Simulation summary

r²SCAN+U+rVV10 shifted to the HSE06 gap gives RbAg2CrCl8 (space group P-1) a theoretical onset above band gap of 0.02 eV, an onset of direct absorption at 10 per μm of 1.43 eV and an efficiency of an ideal solar cell 0.5 μm thick by direct absorption of 32.5 %.

r²SCAN shifted to the HSE06 gap + spin-orbit coupling gives AcTeCl (space group P4/nmm, no. 129) a theoretical onset above band gap of 0.71 eV, an onset of direct absorption at 10 per μm of 3.40 eV, a direct absorption at 589 nm of 1.0 per μm and an efficiency of an ideal solar cell 0.5 μm thick by direct absorption of 15.0 %.

r²SCAN+U shifted to the HSE06 gap predicts that Na3Tl2NiO6 (space group C2/m) has a theoretical onset above band gap of 0.11 eV, an onset of direct absorption at 10 per μm of 2.67 eV, a direct absorption at 589 nm of 0.00 per μm and an efficiency of an ideal solar cell 0.5 μm thick by direct absorption of 13.9 %.

r²SCAN+rVV10 shifted to the HSE06 gap predicts that PaCrTe4 (space group C2/m, no. 12) has a theoretical onset above band gap of 0.11 eV, an onset of direct absorption at 10 per μm of 1.63 eV, a direct absorption at 589 nm of 27 per μm and an efficiency of an ideal solar cell 0.5 μm thick by direct absorption of 29.7 %.

r²SCAN+rVV10 shifted to the HSE06 gap gives PuHgBr6 (space group C2/m, no. 12) a theoretical onset above band gap of 0.27 eV, an onset of direct absorption at 10 per μm of 2.23 eV, a direct absorption at 589 nm of 6.8 per μm and an efficiency of an ideal solar cell 0.5 μm thick by direct absorption of 23.7 %.

r²SCAN+rVV10 shifted to the HSE06 gap predicts that RbKGeI4 (space group I4mm) has a theoretical onset above band gap of 0.00 eV, an onset of direct absorption at 10 per μm of 1.66 eV, a direct absorption at 589 nm of 16 per μm and an efficiency of an ideal solar cell 0.5 μm thick by direct absorption of 32.9 %.

r²SCAN+U+rVV10 shifted to the HSE06 gap gives VTl2RbBr6 (space group R-3, no. 148) a theoretical onset above band gap of 0.15 eV, an onset of direct absorption at 10 per μm of 4.53 eV, a direct absorption at 589 nm of 0.00 per μm and an efficiency of an ideal solar cell 0.5 μm thick by direct absorption of 8.2 %.

r²SCAN+rVV10 shifted to the HSE06 gap gives AgK4Cl6 (space group P4/mnc, no. 128) a theoretical onset above band gap of 0.24 eV, an onset of direct absorption at 10 per μm of 1.48 eV, a direct absorption at 589 nm of 0.53 per μm and an efficiency of an ideal solar cell 0.5 μm thick by direct absorption of 21.0 %.